DFT results

trigonal Sc2CF2 (space group #164), P_C, growth conditions giving the lowest defect formation energy | r2SCAN+rVV10 with HSE06 band edges (remark: further charges may be stable) | E_form (EF at midgap) 1.11 eV
monoclinic Ag2InGaTe2Se2 (space group #5), V_Se, growth conditions giving the lowest defect formation energy | r2SCAN+rVV10 with HSE06 band edges | E_form (EF at midgap) 1.70 eV